Calculated properties

Within PBEsol+DMFT, rhombohedral Hf3Ru4Sb (#166) is found to have an electronic heat capacity coefficient γ of 19.136 mJ/(mol K²).
orthorhombic NbW2MoS8 (#25) (applied [001]–[100] shear of +1.2%) was studied in PBEsol+DMFT, where its electronic heat capacity coefficient γ equals 6.77 mJ/(mol K²).